Computed values

Na2BaMg(PO4)2 in P-3, electrons
functional: r2SCAN + spin-orbit coupling
(S²σ/τ)_max at room temperature: 2.9 ×10¹⁰ W/(m K² s)
(S²σ/τ)_max at T = 600 K: 7.9 ×10¹⁰ W/(m K² s)
(S²σ/τ)_max at T = 900 K: 14 ×10¹⁰ W/(m K² s)

monoclinic As₂Te₃(001)/monoclinic Zn₃Mo₂O₉(001) interface
functional: r2SCAN+rVV10
work per unit area to separate the interface into two free surfaces: 0.37 J/m^2
shortest interatomic distance across the interface: 2.49 Å
interface dipole: -0.68 eV

CsCaBr3 in I4/mcm
functional: r2SCAN+rVV10
electron effective mass: 0.48 m0

WMoTe2Se2 in P-6m2, Se vacancy
functional: DD-RSH-CAM
remark: further charges may be stable
(-/0) thermodynamic transition level above the valence band edge: 0.73 eV
(-/0) thermodynamic transition level below the conduction band edge: 0.31 eV

h-BN in P63/mmc, Mg on B's site next to a vacancy of B
functional: PBE0
remark: Mg_B–v_B(-3) may not be converged; Mg_B–v_B(-4) may not be converged; Mg_B–v_B can rearrange into a lower defect
(4-/3-) thermodynamic transition level above the valence band edge: 5.68 eV

AlSiTe in R-3m, at 300 K
functional: r2SCAN+rVV10
50% thermal conductivity accumulation frequency at 100 nm grain size: 86 cm-1
90% thermal conductivity accumulation frequency at 100 nm grain size: 194 cm-1

NiMnPdS₄ in Imma, #74
functional: r2SCAN meta-GGA
calculated band gap Eg: 0.0 eV

UNi4Al in F-43m
functional: r2SCAN meta-GGA
R at λ = 450 nm: 59 %
R at λ = 550 nm: 52 %
R at λ = 633 nm: 54 %
R at λ = 650 nm: 55 %